Within r²SCAN, intermetallic Mn₃Fe (Cmmm, no. 65) is found to have an E_above_hull of 93 meV atom⁻¹, an atomisation energy per atom of 3.50 eV atom⁻¹, an electronic DOS g(EF) of 0.63 per eV per atom, a γ_band of 5.96 mJ/(mol K²) and a mass density of 6.78 g/cm³.